DFT results

- MnGaSe3 [Cmc21], at 300 K: r2SCAN+rVV10 (remark: metallic, and in good metals electrons carry most of the heat; the lattice part leaves out scattering by electrons, so may be too high) κ_L,a 6.0 W/(m·K), κ_L along b 0.67 W/(m·K), lattice thermal conductivity along the c axis 4.6 W/(m·K)
- Nb3AuGa [P213]: r²SCAN Nb 4d projected DOS at the Fermi level (states/eV per Nb atom) 0.54, Au 5d projected DOS at the Fermi level (states/eV per Au atom) 0.096, Ga 4s projected DOS at the Fermi level (states/eV per Ga atom) 0.010, Ga 4p projected DOS at the Fermi level (states/eV per Ga atom) 0.14
- MoPtSi [Pnma]: r²SCAN interband ε_2 at 0.5 eV 53, interband ε_2 at 0.75 eV 44, interband ε_2 at 1 eV 32, interband ε_2 at 1.25 eV 22, interband ε_2 at 1.5 eV 23, interband ε_2 at 2 eV 27
- tetragonal AlRu2B2 [No. 127]: GGA-PBEsol compression modulus 286 GPa
- orthorhombic NiPt5 [No. 65]: r²SCAN average phonon frequency of the Ni atoms 168 cm⁻¹, average phonon frequency of the Pt atoms 120 cm⁻¹
- hexagonal cesium cadmium bromide, Cd vacancy: r2SCAN+rVV10 with HSE06 band edges (remark: further charges may be stable) unpaired electron count at charge +2 0.00, unpaired electron count at charge -1 1, unpaired electron count at charge -2 0.00
- hexagonal BaCa2In6O12 [No. 174]: r²SCAN volume 13 Å^3/atom
- SrMg4InPd2 [Immm]: SevenNet-0 (machine-learned potential) (remark: doubtful: the cell and its end members may not have kept one structure) excess enthalpy over a mechanical mixture of Immm SrMg5Pd2 and Immm SrIn5Pd2 -18.33 meV/atom
- chalcopyrite copper aluminum diselenide, F-on-Se substitution: HSE06 (+1/-1) transition level above the valence band 1.64 eV, (+1/-1) transition level below the conduction band 0.64 eV
- monoclinic alumina [No. 12], interstitial As diffusion, θ-phase, -1 charge state: r²SCAN migration energy barrier along the [0 1 0] direction 0.26 eV, (2 0 -1) in-plane migration barrier (upper bound) 3.18 eV
- tetragonal Ti9ZnIn2 [No. 123], neutral antisite Zn on the In sublattice, 24-atom supercell: r²SCAN mean density of states in a window of roughly ±0.4 eV centred on E_F 1.189 states/eV per atom
- rhombohedral La3BiTe3 [No. 148]: r2SCAN+rVV10 dE_g/dP -33.1 meV/GPa, computed slope of E_g versus the natural logarithm of volume 1.45 eV, computed direct band gap deformation potential ∂E_g,dir/∂ln V 1.65 eV, K 43.8 GPa
- tetragonal BaAu2Si2 [No. 129]: r²SCAN unscreened Drude plasma frequency ħω_p 5.03 eV, minimum principal-axis bare plasma energy ħω_p,min 3.52 eV, lowest plasmon excitation energy 12.13 eV, Q_LSP (−ε′/ε″) at 633 nm 0.23, solar absorptance at zero transmittance 40 %, visible transmittance T_vis at a film thickness of 10 nm 33 %
- trigonal Cu2ZnGaSi2P3S3 [No. 144]: HSE06 with spin-orbit coupling where it matters, over all directions electron effective mass m* 0.34 m0
- tetragonal GeO2(101)/tetragonal SrWO4(101): r2SCAN+rVV10 with HSE06 band edges valence band offset ΔE_v (positive if lower in SrWO4) -0.320 eV, conduction band offset ΔE_c (positive if lower in SrWO4) -2.52 eV
- hexagonal ScTi3N4 [No. 194]: BEEF-vdW mean density of states in a window of roughly ±0.4 eV centred on E_F 0.375 states/eV per atom